First-principles data

formula & space group & theory & remark & result \\
\hline
CdAg$_{2}$SiSe$_{4}$ & No. 31 & HSE06+D3 & - & net moment 0.00 μB per formula unit \\
C15 HfV2 & Fd-3m & B3LYP & in its own antiferromagnetic order & magnetic moment 0.00 μB per formula unit \\
AgCuFe2O4 & P-6m2 & LDA+U & other calculations of this phase find no net moment & magnetic moment per formula unit 10.0 μB \\
FeCaSrO$_{3}$Cl & No. 129 & r2SCAN & - & total magnetic moment 0.00 μB per formula unit \\
VO (vanadium(II) oxide) & No. 18 & r2SCAN+U & - & net moment per formula unit 0.00 μB \\
AlPt$_{2}$ & No. 225 & r2SCAN+rVV10 & - & total spin moment 0.00 μB/formula unit \\
fluorite-type Ga$_{2}$Pt & - & r2SCAN & - & total spin moment 0.00 μB per formula unit \\
Ni6Ga2B & Fm-3m & PBE & - & magnetic moment 0.00 μB/formula unit \\
Pb$_{2}$CdMg$_{3}$ & No. 115 & r2SCAN & - & magnetic moment 0.00 μB per formula unit \\
K$_{3}$MoCl$_{6}$ (tripotassium hexachloromolybdate) & No. 225 & HSE06@PBE & another spin order may be lower & net moment per formula unit 3.0 μB \\
VTaO$_{4}$ & No. 113 & r2SCAN+U & - & total magnetic moment 0.00 μB per formula unit \\
SnAgF$_{8}$ & No. 12 & r2SCAN & - & total spin moment per formula unit 0.00 μB \\
Sb$_{2}$FeGaO$_{6}$ & No. 146 & r2SCAN & not the ground state & total spin moment 5.0 μB/formula unit \\
MnCs$_{2}$O$_{3}$ & No. 64 & r2SCAN+U & the magnetic order is undecided & magnetic moment 3.0 μB/formula unit \\
NbZrSc$_{2}$N$_{4}$ & No. 123 & r2SCAN & - & net magnetic moment per formula unit 0.00 μB \\
BaB$_{2}$Se$_{6}$ & No. 64 & HSE06+D3 & - & net magnetic moment 0.00 μB per formula unit \\